First-principles data

r²SCAN run on SnCdAg2STe3 [Cm] finished: unit cell volume = 501.0 Å³, number of formula units Z = 2, volume per atom = 31.31 Å³
HSE run on CuInC2O6 [R-3] finished: unit cell volume (hexagonal axes) = 322.5 Å³, number of formula units Z = 3, volume per atom = 10.75 Å³
r²SCAN run on WIn2Br6 [Fm-3m] finished: unit cell volume (Z = 4) = 1098 Å³, volume per atom = 30.50 Å³
r²SCAN+rVV10 run on Tl2HgBr4 [P21] finished: unit cell volume (14 atoms) = 473.1 Å³